DFT results

Fe₂TiSb (Fm3̄m, No. 225); DFT (r2SCAN); interband ε2 (0.5 eV): 25; interband ε2 (0.75 eV): 24; interband ε2 (1 eV): 22; interband ε2 (1.25 eV): 20; interband ε2 (1.5 eV): 19; interband ε2 (2 eV): 19
C₂₁N (P1̄, No. 2); r2SCAN+rVV10; bulk modulus: 166 GPa